Calculated properties

Q: What does r2SCAN give for orthorhombic HfTa₃Si₂ in Fmm2?
A: The net magnetic moment is 0.00 μB per atom.

Q: What does r2SCAN give for tetragonal CaFeIrP₂ in I4̄m2?
A: The net magnetic moment is 0.00 μB per atom.

Task: estimate the r2SCAN+rVV10 result for HgPbSb in P-6m2.
Answer: net magnetic moment 0.00 μB per atom

Task: estimate the r2SCAN+rVV10 result for rhombohedral Al₅BiP₄ in R3̄m.
Answer: net magnetic moment 0.00 μB per atom

Task: estimate the r2SCAN+U+rVV10 result for trigonal CoSbO₃ in P3̄.
Answer: net magnetic moment 0.00 μB per atom

Q: What does r2SCAN+U give for cubic Cs₂PbMnF₆ in Fm3̄m?
A: The net magnetic moment is 0.00 μB per atom.

Q: What does r2SCAN give for BaIr5B3 in Cm?
A: The net magnetic moment is 0.00 μB per atom.

Q: What does r2SCAN give for tetragonal Cr₂NiRu in I4/mmm?
A: The net magnetic moment is 0.00 μB per atom.

Q: What does HSE06 give for cubic Ba₂UCoS₆ in Fm3̄m?
A: The net magnetic moment is 0.10 μB per atom.

Task: estimate the HSEsol result for rhombohedral Li₂CaSnGeTe₃Se in R3m.
Answer: net magnetic moment 0.00 μB per atom

Task: estimate the PBEsol result for tetragonal Rb₂MnBr₄ in I4/mmm (remark: not the ground state).
Answer: net magnetic moment 0.71 μB per atom

Q: What does r2SCAN+U give for monoclinic MgPdV₂O₆ in C2/m?
A: The net magnetic moment is 0.00 μB per atom.

Q: What does r2SCAN give for Si2TeS in Pmc21?
A: The net magnetic moment is 0.00 μB per atom.

Task: estimate the r2SCAN+rVV10 result for monoclinic TiV₂Se₆ in C2/m.
Answer: net magnetic moment 0.25 μB per atom

Task: estimate the r2SCAN+rVV10 result for cubic Y₃NbO in Pm3̄m.
Answer: net magnetic moment 0.20 μB per atom

Task: estimate the r2SCAN result for monoclinic Co₃B₂ in P2₁/c (remark: the magnetic order is undecided).
Answer: net magnetic moment 0.39 μB per atom

Q: What does PBEsol give for orthorhombic Mn₅FeCo₆ in Cmmm?
A: The net magnetic moment is 2.06 μB per atom.

Q: What does r2SCAN give for Ni2CoTe2 in Ibam?
A: The net magnetic moment is 0.00 μB per atom.

Q: What does r2SCANh give for tetragonal GdAgOSe in P4/nmm?
A: The net magnetic moment is 1.75 μB per atom.

Q: What does r2SCAN give for orthorhombic La₂ScMg in Imm2?
A: The net magnetic moment is 0.00 μB per atom.

Q: What does r2SCAN give for tetragonal RuPd₃Pt₄ in I4/mmm?
A: The net magnetic moment is 0.00 μB per atom.

Task: estimate the r2SCAN result for MgTiTaN3 in P63mc.
Answer: net magnetic moment 0.00 μB per atom

Q: What does r2SCAN give for cubic CdCoAl₄O₈ in F4̄3m?
A: The net magnetic moment is 0.21 μB per atom.

Q: What does r2SCAN give for skutterudite CeRu₄As₁₂?
A: The net magnetic moment is 0.00 μB per atom.

Task: estimate the HSE06+D3 result for tetragonal RbGaTe₂ in I4̄2d.
Answer: net magnetic moment 0.00 μB per atom

Q: What does HSE06 give for orthorhombic Cu₂MgGeSe₄ in Pmn2₁?
A: The net magnetic moment is 0.00 μB per atom.

Q: What does r2SCAN give for tetragonal GdOs₂Al₂B in P4/mmm?
A: The net magnetic moment is 1.20 μB per atom.

Q: What does r2SCAN give for tetragonal Eu₂H₂ICl in P4mm?
A: The net magnetic moment is 2.33 μB per atom.

Task: estimate the r2SCAN result for orthorhombic Na₂CuInF₇ in Pnma.
Answer: net magnetic moment 0.00 μB per atom

Q: What does PBEsol give for orthorhombic Fe₂AuNi₄ in Imm2?
A: The net magnetic moment is 1.12 μB per atom.

Task: estimate the r2SCAN result for hexagonal Sc₆AuBi₂ in P6̄2m.
Answer: net magnetic moment 0.60 μB per atom

Task: estimate the r2SCAN result for hexagonal Y₂Fe₆Ge₃ in P6̄2m.
Answer: net magnetic moment 0.00 μB per atom